Computed values

| formula | symmetry | method | result |
|---|---|---|---|
| tetragonal Sc2Pd8As | P4/mmm, no. 123 | DFT (r2SCAN) | (ρλ)_max (worst transport axis) 45.7 ×10⁻¹⁶ Ω m² |
| tetragonal CaRhAs2 | P4/nmm, no. 129 | DFT (r2SCAN) | (ρλ)_max (worst transport axis) 112 ×10⁻¹⁶ Ω m² |
| hexagonal Zr6PdTe2 | P-62m, no. 189 | DFT (r2SCAN) | (ρλ)_max (worst transport axis) 113 ×10⁻¹⁶ Ω m² |
| Ca2Rh5Ga2Ge | P4/mbm | DFT (r2SCAN) | (ρλ)_max (worst transport axis) 34.2 ×10⁻¹⁶ Ω m² |
| tetragonal LaCu4Ga8 | I4/mmm, no. 139 | DFT (r2SCAN) | (ρλ)_max (worst transport axis) 15.1 ×10⁻¹⁶ Ω m² |
| hexagonal CaAu6Zn2 | P6/mmm, no. 191 | DFT (r2SCAN) | (ρλ)_max (worst transport axis) 13.7 ×10⁻¹⁶ Ω m² |
| tetragonal Co3PdPt12 | P4/mmm, no. 123 | DFT (r2SCAN) | (ρλ)_max (worst transport axis) 9.64 ×10⁻¹⁶ Ω m²; spin polarization of the current 13 % |
| Hf2TiZn3 | P4/mmm | DFT (r2SCAN) | (ρλ)_max (worst transport axis) 41.7 ×10⁻¹⁶ Ω m² |
| tetragonal Ca2MnIr4Si3 | P-4m2, no. 115 | DFT (r2SCAN) | (ρλ)_max (worst transport axis) 29.8 ×10⁻¹⁶ Ω m² |
| SrAuSn2 | Cmcm | DFT (r2SCAN) | (ρλ)_max (worst transport axis) 62.6 ×10⁻¹⁶ Ω m² |
| monoclinic Sc2Ir2Ga3Al | Cm, no. 8 | DFT (r2SCAN) | (ρλ)_max (worst transport axis) 14.9 ×10⁻¹⁶ Ω m² |
| tetragonal Ti2Ru5AlB2 | P4/mbm, no. 127 | DFT (r2SCAN) | (ρλ)_max (worst transport axis) 24.0 ×10⁻¹⁶ Ω m² |
| tetragonal Fe3Pd12Ag | P4/mmm, no. 123 | DFT (r2SCAN) | (ρλ)_max (worst transport axis) 14.0 ×10⁻¹⁶ Ω m²; spin polarization of the current 56 % |
| monoclinic Y4Ir2In5 | P2/m, no. 10 | DFT (r2SCAN) | (ρλ)_max (worst transport axis) 24.2 ×10⁻¹⁶ Ω m² |
| tetragonal YMg2Pt9 | P4/mmm, no. 123 | DFT (r2SCAN) | (ρλ)_max (worst transport axis) 17.6 ×10⁻¹⁶ Ω m² |
| Mg2ZrPt9 | P4/mmm | DFT (r2SCAN) | (ρλ)_max (worst transport axis) 16.7 ×10⁻¹⁶ Ω m² |